First-principles data

According to r2SCANh, ZnAc2O4 [I4/mmm, tetragonal] has a computed smallest direct gap of 4.241 eV.
According to DFT (r2SCAN), LaNiSi [P-6m2, hexagonal] has a colour CIELAB (L*) of 74, a colour CIELAB (a*) of -2, a colour CIELAB (b*) of 7 and a colour CIELAB (C*) of 7.
At the DFT (r2SCAN) level, Tl2CuAsO4 [P2_1/c, monoclinic] shows a mean Bader charge (Tl) of 0.74 e, a mean Bader charge (Cu) of 0.67 e, a mean Bader charge (As) of 2.75 e and a mean Bader charge (O) of -1.22 e.
According to r2SCAN and r2SCAN+rVV10, BiGaAl2S6 [C2/c] has an electronic permittivity of 5.44, an ionic permittivity of 7.78, a refractive index of 2.33, a birefringence of 0.372, a reflectance below the gap of 0.160 and an electronic polarisability of 34.7 Å³ per formula unit.
At the DD-RSH-CAM level, O vacancy in Na4PbO4 [P-1] (site 2i at 0.01 0.69 0.62) (remark: further charges may be stable) shows a transition level above valence band (+2/+1) of 2.70 eV, a transition level below conduction band (+2/+1) of 2.11 eV, a transition level above valence band (+1/0) of 2.97 eV and a transition level below conduction band (+1/0) of 1.84 eV.
According to DFT (r2SCAN), PtAl6Si2 [P-62m, hexagonal] has a field gradient Vzz (Si) of 1.44 ×10²¹ V/m² and a field gradient's asymmetry (Si) of 0.00.
At the r2SCAN with spin–orbit coupling level, n-type carriers in Be2PN3 [Cmc2_1, orthorhombic] shows a Seebeck coefficient at 300 K (doping 1e+18 per cm³) of -425 μV/K, a Seebeck coefficient at 300 K (doping 1e+19 per cm³) of -233 μV/K, a Seebeck coefficient at 300 K (doping 1e+20 per cm³) of -80 μV/K and a Seebeck coefficient at 300 K (doping 1e+21 per cm³) of -59 μV/K.
At the r2SCAN with HSE06 band edges level, HfNi2Ga on diamond(111) (remark: this method failed its lab check) shows an electron barrier of 4.18 eV and a hole barrier of 1.12 eV.